Ni3Ga2Ge [P-6m2] was studied in PET-MAD, harmonic, on a structure that the potential relaxed and DFT didn't, where its frequency of the softest zone-centre optic mode with a machine-learning interatomic potential (negative when imaginary) equals 97 1/cm, its ω_max(Γ) (MLIP, no LO-TO splitting) equals 329 1/cm, its phonon ω_min over cell-doubling q (ML potential, < 0 if imaginary) equals 70 1/cm, its MLIP minimum phonon frequency ω_min (negative if imaginary, otherwise 0) equals 0 1/cm, its highest phonon frequency from a machine-learned interatomic potential equals 352 1/cm and its mean phonon frequency ⟨ω⟩ (MLIP) equals 173 1/cm.
triclinic aluminum tin oxide AlSnO2 [P1] was studied in PET-MAD, harmonic, on a structure that the potential relaxed and DFT didn't, where its frequency of the softest zone-centre optic mode with a machine-learning interatomic potential (negative when imaginary) equals 6 1/cm, its ω_max(Γ) (MLIP, no LO-TO splitting) equals 852 1/cm, its phonon ω_min over cell-doubling q (ML potential, < 0 if imaginary) equals 4 1/cm, its MLIP minimum phonon frequency ω_min (negative if imaginary, otherwise 0) equals 0 1/cm, its highest phonon frequency from a machine-learned interatomic potential equals 852 1/cm and its mean phonon frequency ⟨ω⟩ (MLIP) equals 377 1/cm.
Within PET-MAD, harmonic, on a structure that the potential relaxed and DFT didn't, tetragonal tantalum nitride Ta3N2 [I4/mmm] is found to have a frequency of the softest zone-centre optic mode with a machine-learning interatomic potential (negative when imaginary) of 110 1/cm, an ω_max(Γ) (MLIP, no LO-TO splitting) of 609 1/cm, a phonon ω_min over cell-doubling q (ML potential, < 0 if imaginary) of 63 1/cm, a MLIP minimum phonon frequency ω_min (negative if imaginary, otherwise 0) of 0 1/cm, a highest phonon frequency from a machine-learned interatomic potential of 630 1/cm and a mean phonon frequency ⟨ω⟩ (MLIP) of 300 1/cm.
monoclinic vanadium gold phosphide V2Au3P3 [C2/m] was studied in PET-MAD, harmonic, on a structure that the potential relaxed and DFT didn't, where its frequency of the softest zone-centre optic mode with a machine-learning interatomic potential (negative when imaginary) equals 6 1/cm, its ω_max(Γ) (MLIP, no LO-TO splitting) equals 422 1/cm, its phonon ω_min over cell-doubling q (ML potential, < 0 if imaginary) equals 3 1/cm and its highest phonon frequency from a machine-learned interatomic potential equals 443 1/cm.
Tl2ThF6 [P-62m] (element: F) was studied in PET-MAD, harmonic, on a structure that the potential relaxed and DFT didn't, where its frequency of the softest zone-centre optic mode with a machine-learning interatomic potential (negative when imaginary) equals 26 1/cm, its ω_max(Γ) (MLIP, no LO-TO splitting) equals 445 1/cm, its phonon ω_min over cell-doubling q (ML potential, < 0 if imaginary) equals 24 1/cm, its MLIP minimum phonon frequency ω_min (negative if imaginary, otherwise 0) equals 0 1/cm, its highest phonon frequency from a machine-learned interatomic potential equals 454 1/cm and its mean phonon frequency ⟨ω⟩ (MLIP) equals 179 1/cm.
Ca2ZnAs2 [Cmc21] (element: Zn) was studied in a learned potential, harmonic, on a structure that the potential relaxed and DFT didn't, where its frequency of the softest zone-centre optic mode with a machine-learning interatomic potential (negative when imaginary) equals 86 1/cm, its ω_max(Γ) (MLIP, no LO-TO splitting) equals 269 1/cm, its phonon ω_min over cell-doubling q (ML potential, < 0 if imaginary) equals 41 1/cm, its MLIP minimum phonon frequency ω_min (negative if imaginary, otherwise 0) equals 0 1/cm, its highest phonon frequency from a machine-learned interatomic potential equals 272 1/cm and its mean phonon frequency ⟨ω⟩ (MLIP) equals 158 1/cm.